We ran DFT-r2SCAN on the Fe interstitial in Hf2AlN MAX phase (remark: with the framework broken) and found that its binding energy of a single interstitial Fe atom is -0.87 eV.